Computed values

Q: What does r2SCAN give for RbKO [F4̄3m, #216]?
A: The density is 3.30 g/cm³, the energy above the convex hull of competing phases is 12 meV per atom and the cohesive energy Ec is 2.58 eV/atom.

Task: estimate the PET-MAD-S 1.6 (machine-learned potential) result for RhIrAgCu [P3m1, #156].
Answer: volume per atom 14 Å³ per atom

Q: What does r2SCAN give for Li₂PtP [R3̄m, #166]?
A: The density is 6.74 g/cm³, the energy above the convex hull of competing phases is -25 meV per atom and the DOS at the Fermi level is 0.27 per eV per atom.

Q: What does PBE give for InPS₄ [I4̄, #82] ((001) plane strained biaxially by +2%)?
A: The εs is 9.

Q: What does r2SCAN+U give for Co₂Nb₄O₁₃ [C2/m, #12]?
A: The density is 4.85 g/cm³ and the energy above the convex hull of competing phases is 46 meV per atom.

Q: What does r2SCAN+rVV10 give for LuTaOTe₂ [R3̄m, #166]?
A: The density is 9.75 g/cm³, the cohesive energy Ec is 5.82 eV/atom and the DOS at the Fermi level is 0.122 per eV per atom.

Q: What does HSE06 give for Cs2Al2O(AsO4)2 [P-1]?
A: The calculated minimum direct band gap is 5.97 eV, the density is 3.72 g/cm³ and the energy above the convex hull of competing phases is -44 meV per atom.

Q: What does HSE06 give for BaO [P6₃/mmc, #194]?
A: The formation energy from the elements is -2.5 eV/atom.
Experimentally, BaO (Fm-3m) has a formation enthalpy of -558 kJ/mol (298 K).